* Li<sub>3</sub>La [Pm-3m, no. 221]: DFT-r2SCAN (remark: doubtful) volume of the unit cell 110.6 Å³, number of formula units Z 1
* matlockite-type BaFI [P4/nmm]: DFT-PBEsol volume of the unit cell 168.4 Å³, number of atoms in the cell 6
* YTlB<sub>2</sub>O<sub>6</sub> [R-3, no. 148]: MACE-MPA-0+D3(BJ) (machine-learned potential) volume of the unit cell (hexagonal axes) 356.9 Å³, number of formula units Z 3
* 3R-AgGaO<sub>2</sub>: r²SCAN+D4 volume of the unit cell (hexagonal axes, Z = 3) 142.6 Å³
* Au<sub>3</sub>AlGa<sub>2</sub>O<sub>6</sub> [C2/m, no. 12]: DFT (LDA) volume of the unit cell (24 atoms) 272.7 Å³, volume per atom 11.36 Å³
* Fe2PtNi [I4/mmm]: DFT-PBEsol volume of the unit cell (Z = 2) 96.98 Å³, volume per atom 12.12 Å³
* Al<sub>6</sub>N<sub>5</sub>Sb [P3m1, no. 156]: DFT-PBEsol volume of the unit cell 154.0 Å³, number of formula units Z 1, volume per atom 12.84 Å³
* A15 Zr<sub>3</sub>Sn [Pm-3n, no. 223]: r²SCAN-L volume of the unit cell 179.3 Å³, number of atoms in the cell 8
* tetragonal TlInTe<sub>2</sub>: r²SCANh volume of the unit cell 544.2 Å³, number of atoms in the cell 16, volume per atom 34.01 Å³
* AuSbPI [Pmc2<sub>1</sub>, no. 26]: PBE+D3(BJ) volume of the unit cell (8 atoms) 194.8 Å³
* Rh7Bi4S4 [C2/m]: DFT-r2SCAN volume of the unit cell (Z = 2) 577.2 Å³
* monoclinic cesium bisulfate: SevenNet-0 (machine-learned potential) volume of the unit cell (Z = 4) 490.5 Å³
* SnGe<sub>3</sub>Si<sub>6</sub> [I-4m2, no. 119]: DFT-PBEsol volume of the unit cell (20 atoms) 440.7 Å³
* 3R-WS2 [R3m]: PET-OMat-S+D3(BJ) (machine-learned potential) volume of the unit cell (hexagonal axes, Z = 3) 158.6 Å³
* SrGa<sub>2</sub>O<sub>4</sub> [Fd-3m, no. 227]: DFT-HSE06 volume of the unit cell (Z = 8) 700.6 Å³
* CrAgGe<sub>2</sub> [Amm2, no. 38]: DFT-r2SCAN volume of the unit cell (Z = 12) 906.7 Å³
* GdAlO3 perovskite [Pnma]: DFT-r2SCAN volume of the unit cell (20 atoms) 207.2 Å³
* BaCdSbP [P4/nmm]: r²SCAN+rVV10 volume of the unit cell (8 atoms) 224.9 Å³, volume per atom 28.11 Å³
* GdHSe [P-6m2, no. 187]: DFT-r2SCAN volume of the unit cell (3 atoms) 51.60 Å³
* TaNbZn [Cmme, no. 67]: DFT-r2SCAN volume of the unit cell (Z = 4) 202.2 Å³
* MgZrRh<sub>2</sub> [P4/mmm, no. 123]: DFT-r2SCAN volume of the unit cell 65.32 Å³, number of formula units Z 1, volume per atom 16.33 Å³
* TiNbMnRh [P4mm, no. 99]: DFT-r2SCAN volume of the unit cell (4 atoms) 61.12 Å³, volume per atom 15.28 Å³
* Mg<sub>3</sub>MoO<sub>6</sub> [C2/m, no. 12]: PET-OMAD-S (machine-learned potential) volume of the unit cell 211.8 Å³, number of atoms in the cell 20
* C<sub>36</sub>H<sub>36</sub>Fe<sub>2</sub>O<sub>2</sub>S<sub>2</sub>Sn [P1, no. 1]: r²SCAN+rVV10 volume of the unit cell (Z = 1) 753.7 Å³